DFT results

rhombohedral LaCoO3 by r2SCAN+U → cell volume (hexagonal axes) 334.8 Å³, number of formula units Z 6
(NH4)2PuCl6 in Fm-3m, #225 by r2SCAN+rVV10 → unit cell volume 1043 Å³, number of atoms in the cell 68
NiTiTeO6 in P-31c, #163 by r2SCAN+U → unit cell volume 197.1 Å³, number of atoms in the cell 18
Ca2FeBiO6 in C2/m, #12 by r²SCAN (remark: not the ground state) → volume of the unit cell (Z = 2) 251.1 Å³
Sr3Cu2AgAs3 in R32, #155 by HSE → volume of the conventional unit cell (hexagonal axes) 639.2 Å³, number of atoms in the cell 27
PdNiSi2 in P4mm, #99 by r²SCAN → conventional cell volume 51.35 Å³, number of atoms in the cell 4, volume per atom 12.84 Å³
C12H16O2 in P21/c by r2SCAN+rVV10 → unit cell volume (60 atoms) 463.2 Å³
Mn2SeTe in C222 by GGA-PBEsol → cell volume (8 atoms) 205.0 Å³, volume per atom 25.62 Å³
TiVSi4 in P2_1/m, #11 by r²SCAN → unit cell volume (Z = 2) 162.1 Å³
NbPt2Zn3 in P4/mmm, #123 by HSE → unit cell volume 89.22 Å³, number of formula units Z 1
Ga3BAs4 in R3m, #160 by GGA-PBE → conventional cell volume (hexagonal axes, 24 atoms) 518.9 Å³
Pr2PdTiO6 in P21/c by r²SCAN → cell volume V 257.4 Å³, number of atoms in the cell 20